Computed values

NaAlGe5 in P1 was studied in r2SCAN+rVV10, where its bulk modulus equals 60 GPa.
Within DFT (r2SCAN), Ag3PtSc4 in P4/mmm, #123 is found to have a bulk modulus of 100 GPa.
Within DFT (r2SCAN), Ni4Sc3As4 in Immm, #71 is found to have a bulk modulus of 139 GPa.
Within DFT (PBEsol), Co2RhIr2 in Cmcm, #63 is found to have a bulk modulus of 304 GPa.